rhombohedral Ir4GeSi (space group #166) by r2SCAN -> unit-cell volume (hexagonal axes) 275.8 Å³, number of formula units Z 3